compound & space group & system & theory & remark & result \\
\hline
As2 S2 Se1 & R-3m & +0.75% biaxial strain parallel to (0001) & r²SCAN & - & hole effective mass m$_h$* harmonically averaged over directions 0.568 mₑ \\
N2 Sr1 Zr1 & I-42d & pressure: 4.5 GPa & r2SCAN-L & - & hole effective mass m$_h$* harmonically averaged over directions 1.065 mₑ \\
C5 Pb1 Si4 & P3m1 & - & GFN1-xTB (tight binding) & - & hole effective mass m$_h$* harmonically averaged over directions 1.531 mₑ \\
CaLa2ZrO6 & R-3 & - & vdW-DF-cx+U+SOC & - & hole effective mass m$_h$* harmonically averaged over directions 2.010 mₑ \\
Al2 Hf1 N4 Zn1 & I-42m & - & r²SCAN & doubtful & hole effective mass m$_h$* harmonically averaged over directions 2.154 mₑ \\
Sr2CdH6 & P-3m1 & - & LDA & - & hole effective mass m$_h$* harmonically averaged over directions 0.344 mₑ; arithmetic mean of the Voigt and Reuss shear moduli 38.51 GPa; Hill-averaged Young's modulus 93.86 GPa; C$_{11}$ 105.2 GPa; C$_{12}$ 30.73 GPa \\
Ge1 Hf1 Ir1 Li1 & F-43m & - & PBEsol & - & hole effective mass m$_h$* harmonically averaged over directions 0.621 mₑ; arithmetic mean of the Voigt and Reuss shear moduli 76.98 GPa; Hill-averaged Young's modulus 200.4 GPa; C$_{11}$ 228.3 GPa; C$_{12}$ 138.7 GPa \\
ordered AlP$_{0.2}$As$_{0.4}$Sb$_{0.4}$ & R3m & - & r²SCAN & - & hole effective mass m$_h$* harmonically averaged over directions 0.259 mₑ \\
Al3 B1 Ga1 P5 & R3m & +0.5% biaxial strain parallel to (10-10) & r²SCAN & - & hole effective mass m$_h$* harmonically averaged over directions 0.322 mₑ; energy difference ΔE with respect to the unstrained lattice 0.557 meV/atom; mean in-plane stress (negative in compression) 1.021 GPa \\
Al1 Cu1 In4 Se8 & P-42m & - & PBEsol+U & doubtful & hole effective mass m$_h$* harmonically averaged over directions 1.313 mₑ \\
As4 Be1 Ge2 Zn1 & I-4 & - & r²SCAN & - & hole effective mass m$_h$* harmonically averaged over directions 0.164 mₑ; max. Γ phonon freq. (computed cell) 507.6 1/cm; ΔE$_{mix}$ vs. I-42d ZnGeAs$_2$ and I-42d BeGeAs$_2$ 9.273 meV/atom \\
Cs2ScInO4 & P2/m & - & PBEsol & - & hole effective mass m$_h$* harmonically averaged over directions 0.895 mₑ \\
SrCa3Ge2S8 & C2 & - & GLLB-SC & - & hole effective mass m$_h$* harmonically averaged over directions 0.976 mₑ \\
Mg2Hf3TiO10 & Cm & - & r²SCAN & - & hole effective mass m$_h$* harmonically averaged over directions 1.088 mₑ; ΔE$_{mix}$ vs. Cmcm MgTi$_2$O$_5$ and Cmcm MgHf$_2$O$_5$ 9.817 meV/atom \\
Br3 C1 F1 & Pnma & pressure: 3 GPa & GLLB-SC & - & hole effective mass m$_h$* harmonically averaged over directions 2.262 mₑ \\
C$_3$H$_9$ClSi & P2$_1$/m & pressure: 8 GPa & rVV10 & - & hole effective mass m$_h$* harmonically averaged over directions 1.286 mₑ \\
Ce2HfO6 & P-3m1 & - & optB86b-vdW & - & hole effective mass m$_h$* harmonically averaged over directions 1.883 mₑ \\
Cs1 Na1 Te1 & P-6m2 & - & WC & - & hole effective mass m$_h$* harmonically averaged over directions 0.668 mₑ \\
Ba1 Cd1 O1 Se1 & P6$_3$mc & - & LDA & - & hole effective mass m$_h$* harmonically averaged over directions 0.398 mₑ; arithmetic mean of the Voigt and Reuss shear moduli 22.65 GPa; Hill-averaged Young's modulus 60.02 GPa; C$_{11}$ 99.40 GPa; C$_{12}$ 56.09 GPa \\
β-Li$_3$N & - & [11-20]–[1-100] shear strain: +3% & PBEsol & - & hole effective mass m$_h$* harmonically averaged over directions 1.075 mₑ; energy difference ΔE with respect to the unstrained lattice 0.967 meV/atom; shear stress τ 1.211 GPa \\
rhombohedral ScCuO$_2$ & - & +3% biaxial strain parallel to (11-20) & TASK & doubtful & hole effective mass m$_h$* harmonically averaged over directions 1.123 mₑ \\
SnInAsSe & P3m1 & - & r2SCAN+D3(BJ) & - & hole effective mass m$_h$* harmonically averaged over directions 0.197 mₑ \\
C$_3$H$_6$Cl$_6$Si$_3$ & P-1 & pressure: 2 GPa & r2SCAN+D3(BJ) & doubtful & hole effective mass m$_h$* harmonically averaged over directions 2.710 mₑ \\
Ge1 Se2 & I-42d & +0.8% biaxial strain parallel to (001) & PBEsol & - & hole effective mass m$_h$* harmonically averaged over directions 0.391 mₑ; energy difference ΔE with respect to the unstrained lattice -0.039 meV/atom; mean in-plane stress (negative in compression) 0.075 GPa \\
ordered In$_{0.6}$Al$_{0.4}$P$_{0.8}$Sb$_{0.2}$ & R3m & - & PBEsol & - & hole effective mass m$_h$* harmonically averaged over directions 0.209 mₑ \\
Al1 H5 Na2 & P4/mmm & +3.6% biaxial strain parallel to (110) & AM05 & - & hole effective mass m$_h$* harmonically averaged over directions 0.956 mₑ; energy difference ΔE with respect to the unstrained lattice 4.778 meV/atom; mean in-plane stress (negative in compression) 1.644 GPa \\
C6H12S2 & P-1 & - & r2SCAN+D3(BJ) & doubtful & hole effective mass m$_h$* harmonically averaged over directions 5.200 mₑ \\
ordered Na$_2$Li$_2$Hf$_{0.5}$Zr$_{0.5}$O$_4$ & P-1 & - & r²SCAN & doubtful & hole effective mass m$_h$* harmonically averaged over directions 1.462 mₑ \\
monoclinic benzene (C$_6$H$_6$) & - & - & mTASK & doubtful & hole effective mass m$_h$* harmonically averaged over directions 3.526 mₑ \\
MoW3S7Te & P3m1 & - & rVV10 & doubtful: the gap is so narrow that the bands may be inverted & hole effective mass m$_h$* harmonically averaged over directions 1.178 mₑ \\
Hf1 O8 Si1 Sn2 & C2/m & - & mTASK & - & hole effective mass m$_h$* harmonically averaged over directions 1.683 mₑ \\
SrCaO2 & R-3m & - & r²SCAN & - & hole effective mass m$_h$* harmonically averaged over directions 0.881 mₑ; arithmetic mean of the Voigt and Reuss shear moduli 68.19 GPa; Hill-averaged Young's modulus 167.8 GPa; C$_{11}$ 189.5 GPa; C$_{12}$ 58.60 GPa \\